Calculated properties

FeRuSi2 (space group Pmma) by DFT (r2SCAN) => resistivity times mean free path along worst axis 37.1 ×10⁻¹⁶ Ω m²
tetragonal BaPRuSn (space group P4/nmm, No. 129) by r2SCAN+rVV10 => resistivity times mean free path along worst axis 110 ×10⁻¹⁶ Ω m²
tetragonal As4CoNi3Y2 (space group P-4m2, No. 115) by DFT (r2SCAN) => resistivity times mean free path along worst axis 33.3 ×10⁻¹⁶ Ω m², spin polarisation of current 33 %
tetragonal LaSc2Y2 (space group P4/mbm, No. 127) by DFT (r2SCAN) => resistivity times mean free path along worst axis 35.5 ×10⁻¹⁶ Ω m²
monoclinic As4HfPd4Zr2 (space group Pm, No. 6) by DFT (r2SCAN) => resistivity times mean free path along worst axis 272 ×10⁻¹⁶ Ω m²
Rh5Ge2Si (space group Pbam) by DFT (r2SCAN) => resistivity times mean free path along worst axis 28.9 ×10⁻¹⁶ Ω m²
rhombohedral AlNiSi (space group R-3m, No. 166) by DFT (r2SCAN) => resistivity times mean free path along worst axis 12.3 ×10⁻¹⁶ Ω m²
monoclinic BiCdSb (space group C2, No. 5) by r2SCAN+rVV10 => resistivity times mean free path along worst axis 366 ×10⁻¹⁶ Ω m²
orthorhombic Cu6MnPd5 (space group Immm, No. 71) by DFT (r2SCAN) => resistivity times mean free path along worst axis 14.6 ×10⁻¹⁶ Ω m²
Y8GeSb4Se3 (space group R-3m) by r2SCAN+rVV10 => resistivity times mean free path along worst axis 30.2 ×10⁻¹⁶ Ω m²
orthorhombic As3Nb4 (space group Cmcm, No. 63) by DFT (r2SCAN) => resistivity times mean free path along worst axis 26.3 ×10⁻¹⁶ Ω m²
orthorhombic ordered Sr0.75Ca0.25Sn4 (space group Imm2, No. 44) by DFT (r2SCAN) => resistivity times mean free path along worst axis 19.9 ×10⁻¹⁶ Ω m²